Calculated properties

[r²SCAN+rVV10] NaB3H8 (Pmmn): in-plane electron effective mass = 0.61 m_e, DOS effective mass md* of the conduction band = 0.74 m_e, conduction band effective density of states Nc at room temperature = 1.6e+19 cm^-3, spacing of the two lowest CBs = 1.64 eV, hole mass = 2.1 m_e, in-plane hole effective mass = 2.7 m_e